Simulation summary

Mg2Rh9Zn (P4/mmm) by DFT-r2SCAN -> formation energy from the elements -0.17 eV per atom
Mg2CoAs2O8 (P-1, no. 2) by DFT-PBEsol -> formation energy from the elements -1.71 eV per atom
Sr2AlUS6 (P21/c, no. 14) by DFT-r2SCAN -> formation energy from the elements -1.85 eV per atom
SiTeS (P21/c, no. 14) by r2SCAN+D4 -> formation energy from the elements -0.40 eV per atom
Nb3Mo2Ru (P4/mmm) by DFT (LDA) (remark: doubtful: it includes the strain energy of another functional's geometry) -> formation energy from the elements -0.17 eV per atom
KZn2AlS4 (I-42m, no. 121) by optB88-vdW (remark: doubtful: it includes the strain energy of another functional's geometry) -> formation energy from the elements -1.10 eV per atom
CdSn2S3 (Cmmm) by r2SCAN+rVV10 -> formation energy from the elements -0.55 eV per atom
K2LiLuH6 (Fm-3m, no. 225) by DFT-r2SCAN -> formation energy from the elements -0.39 eV per atom
La3Pt4Ge2 (C2/m) by DFT-r2SCAN -> formation energy from the elements -1.16 eV per atom
KAg2PS4 (I-42m, no. 121) by DFT-r2SCAN -> formation energy from the elements -0.60 eV per atom
CsZr18Se4S12 (Cmmm) by DFT-r2SCAN -> formation energy from the elements -1.62 eV per atom
Sc5Pt4Au (P4/mmm, no. 123) by DFT-r2SCAN -> formation energy from the elements -1.22 eV per atom